At the PBE+U level, Eu3AlSb3 (space group Cmce) shows a conventional cell volume (56 atoms) of 1900 Å³.